monoclinic hafnia, N_O–Si_Hf center by PBE0 (remark: the host may rearrange around N_O(+3)) → pairing energy for N_O³⁺ + Si_Hf⁰ ⇌ (N_O-Si_Hf)³⁺ (positive if bound) 2.82 eV
tetragonal CuIn₅S₈ (P4̄2m) by r2SCAN → E_above_hull 38 meV per atom, energy of cohesion 3.52 eV/atom, mass per unit volume 4.26 g/cm³ [measured: Cu0.5In2.5S4 (alloy, spinel, Fd-3m): density 4.85 g/cm³ (X-ray density)]
triclinic Fe₁₃Ti₇O₃₀ (P1) by r2SCAN+U → mass per unit volume 4.90 g/cm³, formation energy ΔE_cp relative to the most competing phases 28 meV per atom
trigonal ordered RbYSe₀.₅S₁.₅ (P3m1) by r2SCAN+rVV10 → effective mass of electrons 0.58 m_e
Zr₃Ir₂PdAl₃, (101̄0)-oriented film, approximately 12 Å thick, indexed in the ordered unit cell, with Hf on the outermost Zr sites by LDA → E_vac − E_F 4.0 eV
Rb6H4Se (Cmcm) by r2SCAN+rVV10 → E_above_hull 30 meV per atom, energy of cohesion 2.07 eV/atom, mass per unit volume 3.01 g/cm³
cubic Pd₆Ag₂P (Fm3̄m) by r2SCAN → G 27.5 GPa, Young's modulus 77.7 GPa, Poisson's ratio 0.41, mass per unit volume 10.2 g/cm³, bulk modulus B 149 GPa, universal anisotropy index A^U 0.20
tetragonal HfTiZn (P4/mmm) by r2SCAN → CIELAB lightness L* 81, CIELAB red-green coordinate a* -2, CIELAB yellow-blue coordinate b* 2, CIELAB chroma C* 3
orthorhombic Ca₃MgAu₃ (Cmcm) by r2SCAN → bare intraband plasma frequency ħω_p 3.99 eV, minimum unscreened ħω_p over polarizations 2.99 eV, lowest bulk plasmon energy 4.15 eV, width of the transparency window above the plasmon 0.00 eV, −ε_1/ε_2 at 633 nm 1.1, solar absorptivity of the opaque material 27 %
Ag2TeSe3 (Cc), (100) surface, ending in Ag2Te0.5Se2.5 (out of Ag2TeSe3) over Ag2TeSe3 by r2SCAN+rVV10 → E_vac − E_F 5.2 eV
hexagonal TiV₂Te₃ (P6₃22) by r2SCAN+D4 → maximum magnetic moment on an individual atom 2.52 μB, volume magnetization μ_0M 0.00 T, absolute DOS spin polarization at E_F 0.00 %, lowest energy among non-FM spin configurations, referenced to FM -119 meV per magnetic atom
monoclinic PbSnSeTe (P2/m), neutral V_Sn, 32-atom supercell, referenced to the pure elements by WC (remark: doubtful: it includes the strain energy of another functional's geometry) → E_f 1.6 eV